{"formula": "filled skutterudite Fe4LaP12", "xc": "DFT-PBE", "cell volume [Å³]": 483.1, "number of formula units Z": 2}